First-principles data

Crystal  Space group  Case  Functional  Remark  Surface ionization energy [eV]
monoclinic Gd2O3  -  (010)-oriented surface, top layer Gd2O3, then Gd2O3, from the bulk band edges  HSE06 hybrid DFT  -  5.46
SrNiRuO6  C2  (11-1)-oriented surface, top layer 1.5 O (out of 2 O), then Ru, from the bulk band edges  r2SCAN+U  -  5.66
CsNaMgO2  C2/c  (001) surface, 9.7 Å film  DFT-LDA  -  3.47
GaSiO3  I41/a  (100) surface  r2SCAN meta-GGA  -  5.64
NbTe3I  C2/c  (010) surface  r2SCAN+rVV10  -  4.73
Zn2Ni11O13  Immm  (011)-oriented surface, top layer a half layer of Zn, then O, Ni, O, Ni, O, Ni, O and Zn, from the bulk band edges  r2SCAN+U  -  5.28
RbSbF3Br  P-1  (010)-oriented surface, 13.6 Å film  r2SCAN+D4  -  6.18
ZnBe3O4  I-42m  (102)-oriented surface, top layer O, then ZnBe3O2, from the bulk band edges  HSE06 hybrid DFT  -  7.61
AlPSiS  P3m1  nanosheet, 1 layer  PBEsol+D3(BJ)  doubtful  6.01
C13H11CdCl2NO5  P21  (10-1)-oriented surface, top layer H, then H (out of HCl), CN, H (out of C2H), C2H2 (out of C2H3), 3 C, H, H (out of C2H3), 2 C (out of C2H), Cl (out of HCl) and Cl, from the bulk band edges  HSE06 hybrid DFT  -  5.27
RbNiO2  I-42d  (110)-oriented surface  r2SCAN meta-GGA  -  4.28
BePo  F-43m  (110)-oriented surface  r2SCAN+rVV10  -  4.90
PbFCl-type SmOCl  -  (001)-oriented surface, top layer Cl, then Sm, from the bulk band edges  r2SCAN meta-GGA  4f levels left out  7.63
Ge5Si11  P1  (001) surface, ending in Ge over Si, Ge and Ge, from the bulk band edges  r2SCAN meta-GGA  -  4.79
Sr2SnS4  Ama2  (010)-oriented surface, top layer a half layer of Sr, then S, from the bulk band edges  HSE06 hybrid DFT  -  5.34
Hf2PtNiSi2  R3m  (11-20)-oriented surface, 8.3 Å film  r2SCAN meta-GGA  -  4.12